| Crystal | Symmetry | Theory | Result |
|---|---|---|---|
| CsAlTe2 | I4/mcm | TPSS | cell volume 611.3 Å³; number of atoms in the cell 16; volume per atom 38.21 Å³ |
| Ca2ThPuN4 | P2/m | r²SCAN | volume of the unit cell (8 atoms) 127.9 Å³ |
| triclinic MnAu2Ag6 | P-1 | SevenNet-l3i5 (machine-learned potential) | volume of the unit cell (Z = 1) 160.0 Å³ |
| orthorhombic CsBaAu2Al | Cmcm | r²SCAN | unit cell volume 787.6 Å³; number of atoms in the cell 20 |
| orthorhombic In3AsS2 | Immm | SevenNet-0 (machine-learned potential) | cell volume 281.5 Å³; number of atoms in the cell 12; volume per atom 23.46 Å³ |
| orthorhombic TaNb3Mn2 | Fmm2 | HSE | unit-cell volume 407.9 Å³; number of formula units Z 4 |
| rhombohedral bismuth(III) selenide | - | r²SCAN+rVV10 | cell volume V (hexagonal axes, 15 atoms) 436.4 Å³ |
| monoclinic Rb3Nb6SBr17 | C2/c | r²SCAN+rVV10 | unit cell volume (Z = 4) 3007 Å³ |
| orthorhombic TaTiO4 | Cmmm | GGA-PBE | volume of the unit cell (12 atoms) 137.3 Å³ |
| rhombohedral cadmium cyanamide | R-3m | r²SCAN | unit cell volume (hexagonal axes, 12 atoms) 158.3 Å³ |
| orthorhombic TiNb | Pmmn | HISS+SOC | unit cell volume (8 atoms) 140.3 Å³ |
| hexagonal Ti4ZnInO2 | P-6m2 | optB88-vdW | unit-cell volume 110.6 Å³; number of atoms in the cell 8; volume per atom 13.82 Å³ |
| cubic GaAg3 | Pm-3m | GGA-PBEsol | unit cell volume (4 atoms) 65.57 Å³ |
| tetragonal MgCdSi2P4 | I-4 | MS-B86bl | unit cell volume 340.9 Å³; number of formula units Z 2; volume per atom 21.31 Å³ |
| Cu3Au-type Ni3Pt | - | revTPSS | volume of the conventional unit cell (Z = 1) 46.64 Å³; volume per atom 11.66 Å³ |
| hexagonal NaSnN | P6_3mc | r²SCAN+rVV10 | unit cell volume 103.1 Å³; number of formula units Z 2 |
| ThUPdPt5 | P4/mmm | r²SCAN+rVV10 | unit cell volume 144.3 Å³; number of atoms in the cell 8 |
| rhombohedral MgIn2GeO6 | R3 | SevenNet-0+D3(BJ) (machine-learned potential) | volume of the conventional unit cell (hexagonal axes) 337.7 Å³; number of formula units Z 3 |
| YCu2O4 | I41/a | r²SCAN | unit-cell volume (Z = 4) 304.2 Å³ |
| tetragonal ZrInGa2 | I-4m2 | SCAN | cell volume V 149.2 Å³; number of formula units Z 2 |
| rhombohedral Li2ZrWO6 | R3 | GGA-PBE | volume of the conventional unit cell (hexagonal axes) 329.7 Å³; number of atoms in the cell 30; volume per atom 10.99 Å³ |
| cubic titanium monosilicide | Fm-3m | vdW-DF-C09 | cell volume 129.6 Å³; number of atoms in the cell 8 |
| B2 ScRu | Pm-3m | SevenNet-l3i5 (machine-learned potential) | cell volume (2 atoms) 33.21 Å³ |
| SrNb2O6 | P21/c | r²SCAN | unit cell volume (36 atoms) 477.4 Å³ |
| NaZr2S4 | R-3m | r²SCAN | cell volume V (hexagonal axes, 21 atoms) 450.9 Å³; volume per atom 21.47 Å³ |
| tetragonal GaAlN2 | P4/mmm | GGA-PBEsol | unit-cell volume 35.50 Å³; number of formula units Z 1 |
| MoReS4 | Pm | PET-OMat-S+D3(BJ) (machine-learned potential) | unit cell volume (Z = 2) 209.7 Å³; volume per atom 17.48 Å³ |
| orthorhombic NaMgMoO4(OH) | Pnma | HSE | volume of the conventional unit cell (36 atoms) 446.4 Å³ |
| SnS2 | Fd-3m | PET-OMat-S (machine-learned potential) | unit-cell volume (48 atoms) 1163 Å³ |
| monoclinic thorium dinitride | C2/m | r²SCAN | cell volume V 189.2 Å³; number of atoms in the cell 12 |
| tetragonal Mn4Fe8Co3Ni | I4mm | r²SCAN | cell volume (Z = 2) 386.2 Å³; volume per atom 12.07 Å³ |
| monoclinic Zr2TiNiPd3As4 | Pm | r²SCAN | unit cell volume 190.2 Å³; number of atoms in the cell 11 |